Simulation summary

## CaO
r²SCAN results
unit cell volume (8 atoms): 111.2 Å³

## Cd7MgSe8 in No. 156
r²SCAN results
unit cell volume: 457.5 Å³
number of atoms in the cell: 16

## K2PbO3 in Cmc21
r2SCAN+rVV10 results
unit cell volume: 435.4 Å³
number of formula units Z: 4

## CuAlF6 in R-3
SevenNet-0 (machine-learned potential) results
unit cell volume (hexagonal axes): 296.6 Å³
number of formula units Z: 3

## CaPb in No. 123
r²SCAN results
unit cell volume: 59.13 Å³
number of formula units Z: 1

## Mg2O4Ti in No. 12
PET-OMAD-S (machine-learned potential) results
unit cell volume (Z = 2): 162.4 Å³

## AgInSSe in No. 160
GGA-PBEsol results
unit cell volume (hexagonal axes, Z = 3): 244.2 Å³
volume per atom: 20.35 Å³

## Cd3Se4Zn in No. 121
MS-PBEl results
unit cell volume (16 atoms): 443.7 Å³

## CuPd2Pt3Rh3Ti3 in No. 2
r2SCAN+SOC results
unit cell volume: 171.6 Å³
number of atoms in the cell: 12

## Cr in Im-3m
MEAM (force field) results
unit cell volume (2 atoms): 23.91 Å³

## CdMg3O4 in No. 156
rMS-RPBEl results
unit cell volume: 107.3 Å³
number of formula units Z: 1

## Ga3InN4 in No. 8
DFT-LDA results
unit cell volume: 192.5 Å³
number of formula units Z: 2
volume per atom: 12.03 Å³

## B3BeY2 in No. 191
r²SCAN results
unit cell volume: 158.2 Å³
number of atoms in the cell: 12
volume per atom: 13.18 Å³

## Br4In2NaRb in No. 10
MACE-MPA-0 (machine-learned potential) results
unit cell volume: 299.2 Å³
number of atoms in the cell: 8

## Nb2S2Se4V in No. 156
rev-vdW-DF2 results
unit cell volume (Z = 1): 187.1 Å³

## Mo3Si4WZr4 in No. 12
PET-MAD-S 1.6 (machine-learned potential) results
unit cell volume: 410.7 Å³
number of formula units Z: 2

## AlInN2 in No. 8
PET-OMat-S (machine-learned potential) results
unit cell volume: 314.9 Å³
number of formula units Z: 6

## BaLa2O2 in No. 139
r2SCAN+rVV10 results
unit cell volume: 333.6 Å³
number of formula units Z: 2

## Al2La3Sn2 in No. 71
PET-OMAD-S (machine-learned potential) results
unit cell volume (Z = 2): 394.0 Å³
volume per atom: 28.14 Å³

## Au2Lu2Sn in No. 136
r²SCAN results
unit cell volume (20 atoms): 440.5 Å³

## FeGeIrMo in No. 216
OFR2 results
remark: not the ground state
unit cell volume (Z = 4): 218.7 Å³

## Ca4BiTe2Br in I4/mmm
PET-OMat-S (machine-learned potential) results
unit cell volume: 524.4 Å³
number of atoms in the cell: 16

## AsCl2F6Sb in No. 59
r2SCAN+D4 results
unit cell volume: 373.4 Å³
number of formula units Z: 2

## MoCoP2 in Pnma
r²SCAN results
unit cell volume: 203.4 Å³
number of atoms in the cell: 16